Computed values

Crystal	Space group	Theory	Log moment slope with log volume	Hydrostatic bulk modulus [GPa]
Fe2Pt	C2/m	r2SCAN	0.40	197
ZrTi2Al	Cmcm	r2SCAN	9.31	101